Calculated properties

formula & space group & method & result \\
\hline
PaRu & Pm-3m & PBE & unit cell volume 40.02 Å³; number of formula units Z 1; volume per atom 20.01 Å³ \\
Nb5C4N & R-3m & MACE-MPA-0 (machine-learned potential) & unit cell volume (hexagonal axes, Z = 3) 339.6 Å³ \\
Ca7ZnMo8O32 & P1 & r2SCAN & unit cell volume (48 atoms) 613.9 Å³ \\
K2Ni(CN)2 & I4/mmm & r2SCAN & unit cell volume (Z = 2) 293.0 Å³; volume per atom 20.93 Å³ \\
Sr2NiWO6 & P2 & r²SCAN+U & unit cell volume (10 atoms) 147.0 Å³ \\
Rh2Ge & Pnma & PBE & unit cell volume (Z = 4) 171.0 Å³; volume per atom 14.25 Å³ \\
LiFeCl4 & P21/c & r²SCAN+U+rVV10 & unit cell volume 244.3 Å³; number of formula units Z 2 \\
Mg2Cd3AgCu2 & C222 & SevenNet-l3i5 (machine-learned potential) & unit cell volume 286.4 Å³; number of atoms in the cell 16; volume per atom 17.90 Å³ \\
HgGa2Si6Se2 & R-3m & HSEsol & unit cell volume (hexagonal axes, 33 atoms) 764.6 Å³ \\
beta-TaNO & - & MACE-MPA-0 (machine-learned potential) & unit cell volume (12 atoms) 130.4 Å³ \\
calcium digermanide (CaGe2) & I41/amd & r2SCAN & unit cell volume 274.6 Å³; number of atoms in the cell 12 \\
GeSbSe3 & R-3 & rVV10 & unit cell volume (hexagonal axes) 830.1 Å³; number of atoms in the cell 30; volume per atom 27.67 Å³ \\
Zr2GeSiO8 & Pm & SevenNet-l3i5+D3(BJ) (machine-learned potential) & unit cell volume (12 atoms) 130.5 Å³ \\
MnRu3 & Pmmn & r2SCAN & unit cell volume (Z = 2) 107.3 Å³ \\
Ba3Mg2CdO6 & C2 & r2SCAN & unit cell volume (Z = 2) 425.9 Å³; volume per atom 17.74 Å³ \\
Ta5W3 & P4/mmm & r²SCAN+rVV10 & unit cell volume (8 atoms) 135.7 Å³; volume per atom 16.96 Å³ \\